Simulation summary

TaNbRu2Cu4 [Pmm2]; r2SCAN meta-GGA; density: 11.10 g cm⁻³; mean distance to the closest neighbouring atom: 2.596 Å; lattice parameter a: 3.641 Å; length of lattice vector b: 3.904 Å; unit cell dimension c: 7.682 Å; average distance from the Cu site to its 12 nearest neighbors: 2.677 Å
Nb2O2(SO4)3 [Pna2_1], hole trapped by its own lattice distortion; r2SCAN meta-GGA; E_ST: 1.02 eV; level position above the VBM: 2.56 eV; lattice distortion energy: 1.54 eV
Pb2BiSbO8 [Cmmm]; r2SCAN meta-GGA; E_hull: 56 meV atom⁻¹; cohesion energy: 3.95 eV per atom; density: 8.59 g cm⁻³; ΔH_f (incl. SOC): -1.092 eV per atom
Mg2Zn2SiGeO8 [Cm], at 12 GPa; DFT (PBEsol); calculated minimum vertical band gap: 2.219 eV
Ba2Mg3AlSn4 [P-4m2]; r2SCAN meta-GGA; calculated electronic band gap: 0.00 eV
Ba3SnTa2O9 [P-3m1]; r2SCAN meta-GGA; E_hull: 119 meV atom⁻¹; cohesion energy: 6.33 eV per atom; density: 7.43 g cm⁻³; ΔH_f (incl. SOC): -2.940 eV per atom
Y2HfP3 [P-3m1]; DFT (PBEsol); basal-plane ρλ: 18.39 10⁻¹⁶ Ω m²; c-axis resistivity–mean free path product: 34.75 10⁻¹⁶ Ω m²; Poisson's ratio (Voigt–Reuss–Hill average): 0.227; longitudinal sound speed in the polycrystalline material: 5.828 km/s; polycrystalline transverse sound velocity: 3.462 km/s; elastic Debye temperature θ_D: 419.0 K
ordered Ta0.25Nb0.75P [Cm]; r2SCAN meta-GGA; average volume per atom: 15.9 Å³/atom
SiB6 [R-3m], (0001) surface, ending in Si over 3 B; r2SCAN meta-GGA; WF: 4.65 eV
GeHfO3 [P2_1/m]; DFT (PBEsol); E_form: -2.64 eV per atom
MnB4 [P2_1/c]; optB88-vdW; spin magnetic moment of Mn: 0.00 Bohr magnetons
ordered In0.75Ga0.25As [Amm2], +3% biaxial strain in the (001) plane; r2SCAN meta-GGA; average volume per atom: 29.4 Å³/atom
Bi3IrO7 [Cmcm]; r2SCAN meta-GGA; compression modulus: 150 GPa
CaF2 [Fm-3m], F–Y complex (F_{i}–Y_{Ca}); r2SCAN meta-GGA (remark: the host may rearrange around Y_Ca–F_i(-1)); pair binding energy (isolated defects minus complex) for (Y_{Ca}–F_{i})^{-1} formed from Y_{Ca}^{0} + F_{i}^{-1}: 0.35 eV
BaHfPt [P4/nmm]; r2SCAN meta-GGA; electronic density of states at the Fermi level N(E_F): 1.00 per eV per atom
C2H3O3PPb [R-3]; r²SCAN+rVV10 shifted to the HSE06 gap; long-wavelength limit of the optical refractive index n_∞: 1.79; electronic dielectric constant: 3.20; real part of the complex refractive index at 589 nm: 1.82; static electronic birefringence: 0.051; birefringence at 589 nm: 0.059; Abbe no.: 33
Na3LiPu2Te6 [C2/m]; r²SCAN+rVV10; E_hull: 59 meV atom⁻¹; cohesion energy: 3.44 eV per atom; density: 5.96 g cm⁻³; ΔH_f (incl. SOC): -1.155 eV per atom
Hf6MnSn2 [P-62m]; r2SCAN meta-GGA; magnetisation μ_0M: 0.16 T; spin polarization P at the Fermi energy: 27 %
LiAc2RhO6 [C2/m]; r2SCAN meta-GGA; D(E_F) with spin-orbit interaction: 0.33 per eV per atom
YAlSi [Cmcm]; r2SCAN meta-GGA; compression modulus: 94 GPa
Hf3Pd2Si3 [Cmcm]; r2SCAN meta-GGA; E_form: -0.91 eV per atom
Y5Ru2Au [I4/mcm]; r2SCAN meta-GGA; D(E_F) with spin-orbit interaction: 0.74 per eV per atom
FeCo4Ga5 [P4/mmm]; r2SCAN meta-GGA; logarithmic volume derivative of the magnetic moment: 2.62; K: 161 GPa
Na2Mn2(C2O4)3·2H2O [P21/c]; r²SCAN+U+rVV10; Pugh ratio (K/G): 2.73; longitudinal elastic wave velocity (v_l): 4.47 km/s; speed of sound (transverse waves): 2.22 km/s; mean acoustic wave velocity: 2.49 km/s; θ_D: 329 K; κ_ph,min: 0.98 W/(m K)